Simulation summary

compound & symmetry & functional & volume [Å3/atom] \\
\hline
La2PdZn7 & P-4m2, tetragonal & r2SCAN & 19 \\
NdMg5Sb4 & P-3m1, trigonal & r2SCAN+rVV10 & 27 \\